Computed values

PBE0 gives Mo2N (space group I41/amd, No. 141) a spin moment of Mo of 0.00 μB.